According to r2SCAN+rVV10 with HSE06 band edges, K3Sb(10-10) on top of Ba4Ta2O9(0001), fit 2 has a ΔEv (film relative to the substrate) of 2.09 eV and a ΔEc (film relative to the substrate) of -2.64 eV.

According to r2SCAN+rVV10 with HSE06 band edges, SiO2(001) (I-42d) on top of AgLaOS(001) has a ΔEv (film relative to the substrate) of -3.46 eV and a ΔEc (film relative to the substrate) of 1.97 eV.

According to r2SCAN+rVV10 with HSE06 band edges, CaWO4(001) on top of TaON(100) has a ΔEv (film relative to the substrate) of -2.27 eV and a ΔEc (film relative to the substrate) of 0.236 eV.

According to r2SCAN+rVV10 with HSE06 band edges, CuInS2(101) on top of AgAlO2(10-10) has a ΔEv (film relative to the substrate) of 1.55 eV and a ΔEc (film relative to the substrate) of -0.138 eV.

At the r2SCAN+rVV10 with HSE06 band edges level, SrCO3(101) on top of HfO2(010) (Pbca) shows a ΔEv (film relative to the substrate) of -0.281 eV and a ΔEc (film relative to the substrate) of 0.112 eV.

At the r2SCAN+rVV10 with HSE06 band edges level, K2SnCl6(111) on top of Ge(111) shows a ΔEv (film relative to the substrate) of -3.10 eV and a ΔEc (film relative to the substrate) of -0.0793 eV.

According to r2SCAN+rVV10 with HSE06 band edges, TeO3(11-20) on top of Ba4Sb2O(001) has a ΔEv (film relative to the substrate) of -3.64 eV and a ΔEc (film relative to the substrate) of -1.45 eV.

According to r2SCAN+rVV10 with HSE06 band edges, Cs2S3(110) on top of GaAs(111)B, fit 2 has a ΔEv (film relative to the substrate) of -0.991 eV and a ΔEc (film relative to the substrate) of 0.120 eV.